{"compound": "Ba₂RuC₁₈H₁₈Cl₆", "space_group": "P1̄", "method": "r²SCAN+rVV10", "unit cell volume [Å³]": 502.2, "number of formula units Z": 1}